Simulation summary

We ran r2SCAN+SOC on Ir$_2$RhFe (C2/m, #12) and found that its magnetic anisotropy constant K is 2.95 MJ/m³ and its magnetocrystalline anisotropy (MCA) is 1.0 meV per magnetic atom.
When Pd$_4$WTi$_5$ (P4/mmm, #123) is calculated with r2SCAN+SOC, the magnetic anisotropy constant K is -0.33 MJ/m³, the magnetocrystalline anisotropy (MCA) is -0.11 meV per magnetic atom and the net spin magnetization is 0.10 T.
We ran r2SCAN+SOC on FeCrYSi$_2$ (I$\bar{4}$m2, #119) and found that its magnetic anisotropy constant K is 0.87 MJ/m³ and its magnetocrystalline anisotropy (MCA) is 0.22 meV per magnetic atom.
We ran r2SCAN+SOC on Mn$_6$WV$_5$ (Cmmm, #65) and found that its magnetic anisotropy constant K is 0.35 MJ/m³ and its net spin magnetization is 0.16 T.
When In$_4$Pd$_{10}$Mn$_5$Sb (R$\bar{3}$m, #166) is calculated with r2SCAN+SOC, the magnetic anisotropy constant K is -0.024 MJ/m³, the magnetocrystalline anisotropy (MCA) is -0.0098 meV per magnetic atom and the net spin magnetization is 0.79 T.
We ran r2SCAN+SOC on CoSr$_2$O$_4$ (Cmce, #64) and found that its magnetic anisotropy constant K is 0.0043 MJ/m³, its magnetocrystalline anisotropy (MCA) is 0.0025 meV per magnetic atom and its net spin magnetization is 0.38 T.
When Fe$_3$LaSr$_2$O$_9$ (P$\bar{3}$m1, #164) is calculated with r2SCAN+SOC, the magnetic anisotropy constant K is -0.12 MJ/m³ and the magnetocrystalline anisotropy (MCA) is -0.043 meV per magnetic atom.
When MnAs$_2$O$_6$ (P$\bar{3}$1m, #162) is calculated with r2SCAN+SOC, the magnetic anisotropy constant K is 0.0077 MJ/m³ and the magnetocrystalline anisotropy (MCA) is 0.0045 meV per magnetic atom.
We ran r2SCAN+SOC on Bi$_2$FeZr$_3$Sc$_3$ (P$\bar{6}$2m, #189) and found that its magnetic anisotropy constant K is 0.21 MJ/m³, its magnetocrystalline anisotropy (MCA) is 0.26 meV per magnetic atom and its net spin magnetization is 0.07 T.
When ZnPtIrV (P4mm, #99) is calculated with r2SCAN+SOC, the magnetic anisotropy constant K is 2.53 MJ/m³ and the magnetocrystalline anisotropy (MCA) is 0.89 meV per magnetic atom.
When CrRh4Zn3 (P4/mmm) is calculated with r2SCAN+SOC, the magnetic anisotropy constant K is -0.14 MJ/m³ and the magnetocrystalline anisotropy (MCA) is -0.090 meV per magnetic atom.
When K2Mn3V2O8(OH)2 (C2/m) is calculated with r2SCAN+SOC, the magnetic anisotropy constant K is 0.041 MJ/m³ and the magnetocrystalline anisotropy (MCA) is 0.020 meV per magnetic atom.